Calculated properties

| formula | symmetry | system | functional | remark | result |
|---|---|---|---|---|---|
| MgAgAs-type AuScSn | - | excess electron self-trapped as a small polaron | r²SCAN | no self-trapped carrier was found | trapping energy 0.00 eV |
| CdCu2GeSTe3 | Cm | self-localized hole | r²SCAN+rVV10 | no self-trapped carrier was found | trapping energy 0.00 eV |
| sphalerite zinc telluride | - | excess electron self-trapped as a small polaron | r²SCAN+rVV10 | no self-trapped carrier was found | trapping energy 0.00 eV |
| Ba2O6SrW | R-3 | self-localized hole | r²SCAN | - | trapping energy 0.90 eV; height of the level above the top of the valence band 2.44 eV; lattice deformation energy 1.54 eV |
| ordered Ga1.5Al0.5O3 | P-1 | excess electron self-trapped as a small polaron | r²SCAN | no self-trapped carrier was found | trapping energy 0.00 eV |
| lithium scandium oxide | I41/amd | self-localized hole | r²SCAN | - | trapping energy 0.43 eV; height of the level above the top of the valence band 1.51 eV; lattice deformation energy 1.08 eV; hopping activation energy E_a 0.06 eV |
| AsCdPSi | I212121 | self-localized hole | r²SCAN | no self-trapped carrier was found | trapping energy 0.00 eV |
| Bi2Mg4O9 | P-3c1 | excess electron self-trapped as a small polaron | r²SCAN | no self-trapped carrier was found | trapping energy 0.00 eV |
| Ba3F10Hf | Cmcm | excess electron self-trapped as a small polaron | r²SCAN | - | trapping energy 1.39 eV; E_c − E_t 3.00 eV; lattice deformation energy 1.61 eV |
| C21H14BrClN2 | P-1 | self-localized hole | r²SCAN+rVV10 | - | trapping energy 0.10 eV; height of the level above the top of the valence band 0.26 eV; lattice deformation energy 0.16 eV |
| hexagonal trirubidium antimonide | P63/mmc | self-localized hole | r²SCAN+rVV10 | - | trapping energy 0.02 eV |
| KLaTe2 | R-3m | self-trapped hole | r²SCAN+rVV10 | no self-trapped carrier was found | trapping energy 0.00 eV |
| BaS4Tb2 | Pnma | excess electron self-trapped as a small polaron | r²SCAN+rVV10 | no self-trapped carrier was found | trapping energy 0.00 eV |
| Ba2Ga2MgP4 | C2/m | self-localized hole | r²SCAN | no self-trapped carrier was found | trapping energy 0.00 eV |
| F2Sr2Te | I4/mmm | excess electron self-trapped as a small polaron | r²SCAN | no self-trapped carrier was found | trapping energy 0.00 eV |
| Ca2LaNbO6 | R3 | excess electron self-trapped as a small polaron | r²SCAN | - | trapping energy 0.79 eV; E_c − E_t 1.81 eV; lattice deformation energy 1.02 eV |
| Ruddlesden-Popper distrontium stannate | I4/mmm | self-localized hole | r²SCAN | - | trapping energy 0.68 eV; height of the level above the top of the valence band 2.03 eV; lattice deformation energy 1.35 eV; hopping activation energy E_a 0.06 eV |
| trizinc diarsenate | P21/c | excess electron self-trapped as a small polaron | r²SCAN | no self-trapped carrier was found | trapping energy 0.00 eV |
| O12Tm6U | R-3 | excess electron self-trapped as a small polaron | r²SCAN | - | trapping energy 0.74 eV; E_c − E_t 1.43 eV; lattice deformation energy 0.69 eV |
| normal spinel Mg2TiO4 | Fd-3m | self-trapped electron | r²SCAN | - | trapping energy 1.04 eV; E_c − E_t 2.15 eV; lattice deformation energy 1.11 eV; hopping activation energy E_a 0.40 eV |
| FSTb | P4/nmm | excess electron self-trapped as a small polaron | r²SCAN | no self-trapped carrier was found | trapping energy 0.00 eV |
| bismuth tetrathiophosphate | Ibca | excess electron self-trapped as a small polaron | r²SCAN+rVV10 | no self-trapped carrier was found | trapping energy 0.00 eV |
| ordered BeSiAs1.5P0.5 | C2 | self-localized hole | r²SCAN | no self-trapped carrier was found | trapping energy 0.00 eV |
| defect chalcopyrite Al2HgSe4 | I-4 | self-localized hole | r²SCAN | - | trapping energy 0.24 eV; height of the level above the top of the valence band 0.99 eV; lattice deformation energy 0.75 eV |